According to B3LYP, Ge4Se2STe (space group Cmmm, #65) has a unit cell volume (16 atoms) of 390.0 Å³.
At the r2SCAN+rVV10 level, RbCu3Br4 (space group R32) shows a unit cell volume (hexagonal axes) of 612.0 Å³ and a number of atoms in the cell of 24.
According to rMS-RPBEl, BaCoZn3 (space group Pm-3m, #221) has a unit cell volume of 106.5 Å³, a number of formula units Z of 1 and a volume per atom of 21.29 Å³.
At the SOGGA level, Rh2IrCu3 (space group Amm2) shows a unit cell volume (Z = 2) of 150.8 Å³ and a volume per atom of 12.57 Å³.